Simulation summary

4H-Ge in P63/mmc, +4.5% shear strain between [11-20] and [1-100] by DFT (r2SCAN) → k (589 nm) 1.246, 193 nm refractive index 1.036, k (193 nm) 2.727 [experiment: unstrained Ge (Fd-3m): refractive index 4 (rounded)]